Simulation summary

| compound | space group | system | functional | remark | result | measured |
|---|---|---|---|---|---|---|
| Bi2Ni2Pr | P4/nmm | - | r2SCAN meta-GGA | - | ρλ product along the least favorable axis 30.4 ×10⁻¹⁶ Ω m² | - |
| ordered Hf0.75Ti0.25As0.5P0.5 | P3m1 | - | r2SCAN meta-GGA | - | colour parameter L* 74; CIE a* 1; b* coordinate in CIELAB colour space 3; colour coordinate C* (CIELAB) 3 | - |
| NiPr2BaO5 | Immm | - | r2SCAN+U | - | conduction-band effective mass 0.95 m₀ | - |
| C16H4AgCl4N8 | I4_1/a | - | r2SCAN+rVV10 | - | ρλ product along the least favorable axis 480 ×10⁻¹⁶ Ω m² | - |
| SnRb3S3 | C2/m | - | r2SCAN+rVV10 | - | calculated Eg^dir (with SOC) 2.59 eV | - |
| amorphous Ge35Sb29Se36 | - | - | r2SCAN with HSE06's shift | a learned potential made the glass; this method failed a lab check: Tauc gap, between like materials | calculated Eg (Tauc) 0.491 eV | - |
| LaSe (100) on top of BeSiN2 (010) | - | - | r2SCAN+rVV10 | this method failed a lab check: work of separation | work per unit area to separate the interface into two free surfaces 1.64 J m-2 | - |
| Pt7Rh5 | C2/m | - | r2SCAN meta-GGA | - | Fermi-level DOS including spin-orbit effects 1.51 per eV per atom; atomization energy per atom with SOC 5.22 eV/atom | - |
| Sc2S3 | C2/m | Mn_Sc, site 2a at 0 0 0, in the growth that favours it most | r2SCAN with HSE06 band edges | - | formation energy at the VBM for charge state -1 1.48 eV | - |
| Ag5Se2F | Cm | - | r2SCAN meta-GGA | elastically unstable | ρ_calc 7.89 g/cm³ | - |
| cotunnite-type SrH2 | Pnma | on the r2SCAN structure | RPA | - | cohesive energy per atom 2.71 eV/atom | cohesive energy = 2.69 eV per atom |
| NiTb18Pb8I18 | P-3m1 | - | r2SCAN+rVV10 | - | modulus of elasticity in shear 11 GPa; modulus of elasticity 29 GPa | - |
| ScRb3Si2O7 | P6_3/mmc | - | r2SCAN meta-GGA | - | average Bader charge of Rb 0.84 e; average Bader charge of Sc 2.19 e; average Bader charge of Si 3.30 e; average Bader charge of O -1.62 e | - |
| AlRuCrV | F-43m | - | r2SCAN with spin–orbit coupling | - | V orbital moment for magnetization along the a axis -0.012 μB; Cr orbital moment for magnetization along the a axis 0.007 μB; Ru orbital moment for magnetization along the a axis 0.014 μB | - |
| Sr3Ca2Si2N6 | C2/c | electrons | HSE06 with spin–orbit coupling | - | highest power factor normalised by the relaxation time at 300 K 2.7 ×10¹⁰ W/(m K² s); highest power factor normalised by the relaxation time at 600 K 7.1 ×10¹⁰ W/(m K² s); highest power factor normalised by the relaxation time at 900 K 12 ×10¹⁰ W/(m K² s) | - |
| Sn2Pd3Ba | P6/mmm | - | r2SCAN meta-GGA | - | bare conduction-electron plasma energy Ep 4.57 eV; lowest principal unscreened plasma frequency 3.41 eV; lowest plasmon energy ħω_pl 10.75 eV; plasmonic figure of merit −ε′/ε″ at 633 nm 0.37; solar absorptance at zero transmittance 46 % | - |
| Pb3SnMo2 | Fmm2 | - | r2SCAN meta-GGA | - | V/N 22.2 Å3/atom | - |
| Pt3MgLa2P4 | P-4m2 | - | r2SCAN meta-GGA | - | bare conduction-electron plasma energy Ep 2.51 eV; lowest principal unscreened plasma frequency 1.93 eV; lowest plasmon energy ħω_pl 16.70 eV; solar absorptance at zero transmittance 52 %; visible light transmission (VLT) through a 10 nm film 32 %; width of the photon-energy range with hyperbolic dispersion 0.00 eV | - |
| La4AuO4I3 | Amm2 | - | r2SCAN+rVV10 | - | E_exf 21.3 meV Å⁻²; exfoliation energy 61 meV atom⁻¹; work function difference ΔΦ between the two faces of the monolayer 0.29 eV | - |
| Sb5Te4 | P-3m1 | - | r2SCAN+D4 | - | modulus of elasticity in shear 13 GPa; modulus of elasticity 35 GPa | - |
| Pd2Ta5 | I4/mmm | - | PET-MAD-S 1.6 (machine-learned potential) | - | C44 79.65 GPa; Hill-averaged Poisson ratio 0.363 | - |
| AlGaNP | P3m1 | -1.5% uniaxial strain along [11-20] | DFT (PBEsol) | - | strain energy per atom 1.384 meV atom⁻¹; uniaxial stress (tension positive) -2.185 GPa | - |
| WK3S4 | Pnma | - | r2SCAN+rVV10 | - | V/N 28.0 Å3/atom | - |
| LaCoGe3 | I4mm | - | B3LYP | - | formation energy from the elements -0.40 eV/atom | - |
| Ru6V3Nb | P2_1/m | - | r2SCAN meta-GGA | - | Nb 4d orbital occupancy per atom 4.1; occupied Nb 4d band centre relative to EF -2.89 eV; V 3d orbital occupancy per atom 3.8; occupied V 3d band centre relative to EF -2.91 eV; Ru 4d orbital occupancy per atom 7.3; occupied Ru 4d band centre relative to EF -3.21 eV | - |
| C16H11OCl | P1 | - | r2SCAN+rVV10 shifted to the HSE06 gap | - | refractive index in the long-wavelength limit 1.95; high-frequency relative permittivity 3.79; n(589 nm) 2.09; optical anisotropy Δn in the long-wavelength limit 0.723; birefringence value (Δn) at λ = 589 nm 0.966; direct absorption onset at α = 1 μm⁻¹ 3.02 eV | - |
| Cu2LaRa2TlO7 | Pmm2 | - | r2SCAN shifted to the HSE06 gap | - | refractive index in the long-wavelength limit 2.33; high-frequency relative permittivity 5.43; n(589 nm) 2.60; optical anisotropy Δn in the long-wavelength limit 0.251; birefringence value (Δn) at λ = 589 nm 0.461; direct absorption onset at α = 1 μm⁻¹ 2.29 eV | - |
| AlYSr2Te5 | Cmc2_1 | Y_Sr, site 4a at 0 0.12 0.36 | DD-RSH-CAM | further charges may be stable | (0/+1) level relative to the valence band maximum 1.97 eV; donor ionization energy (0/+1) 0.03 eV | - |
| PdFeAs6 | C2/m | - | r2SCAN meta-GGA | - | Fe–As nearest-neighbor distance 2.32 Å; Pd–As nearest-neighbor distance 2.46 Å | - |
| 2H-NbS2 | - | - | r2SCAN+D3(BJ) | - | V/N 19.1 Å3/atom | - |
| LiLa2RuO6 | P21/c | - | r2SCAN and HSE06 | - | high-frequency relative permittivity 5.06; ionic permittivity 20.0; optical index n 2.25; n_max − n_min 0.039; normal-incidence reflectivity from ε∞ 0.148; electronic polarisability 16.9 Å³ per formula unit | - |
| Rh5V2Si | Pbam | - | r2SCAN meta-GGA | - | net magnetization 0.00 μB per atom | - |